According to r²SCAN, Ca2Sn (space group P-62m) has a unit cell volume of 291.1 Å³ and a number of atoms in the cell of 9.
According to AM05, B19 TiPt (space group Pmma) has a unit cell volume (4 atoms) of 60.16 Å³.
At the r²SCAN+rVV10 level, VMn2S6 (space group C2/m) shows a unit cell volume of 327.2 Å³ and a number of atoms in the cell of 18.
At the HISS level, Ag2IrRuLa4 (space group Pm) shows a unit cell volume of 217.9 Å³ and a number of atoms in the cell of 8.
At the r²SCAN level, CrTi3N4 (space group P4/mmm) shows a unit cell volume (Z = 1) of 75.25 Å³.
At the PBE level, HfZrO4 (HZO) (space group Pc) shows a unit cell volume (12 atoms) of 137.0 Å³ and a volume per atom of 11.42 Å³.
At the r²SCAN level, Be2Nb4HfP (space group I4/mcm) shows a unit cell volume (Z = 4) of 485.8 Å³.
At the r²SCAN level, NiAl3 (nickel trialuminide) (space group Pmmm) shows a unit cell volume (Z = 1) of 54.99 Å³ and a volume per atom of 13.75 Å³.